r²SCAN+rVV10 shifted to the HSE06 gap predicts that C₂H₆Br₂SSe (P2₁/c) has a 589 nm refractive index along an indicatrix axis inclined at 26° to a of 1.93, a nb(589 nm) of 2.15 and a refractive index n for 589 nm light polarised at 15° to the c axis of 2.52.
r²SCAN+rVV10 shifted to the HSE06 gap predicts that C₁₂H₁₀Br₃N₂Sb (P-1) has a refractive index n for 589 nm light polarised at 38° to the c axis of 1.93, a 589 nm refractive index along an indicatrix axis inclined at 38° to a of 2.16 and a 589 nm refractive index along an indicatrix axis inclined at 23° to b of 2.44.
r²SCAN shifted to the HSE06 gap gives Pr₃NS₃ (Pnma) a refractive index for 589 nm light polarised parallel to the a-axis of 2.75, a nb(589 nm) of 2.75 and an index of refraction for c-polarized light (589 nm) of 2.74.
r²SCAN+rVV10 shifted to the HSE06 gap predicts that C₈H₁₄CdCl₂N₆O₂ (P-1) has a refractive index n for 589 nm light polarised at 44° to the c axis of 1.66, a 589 nm refractive index along an indicatrix axis inclined at 30° to b of 1.67 and a refractive index for 589 nm light polarised parallel to the a-axis of 1.82.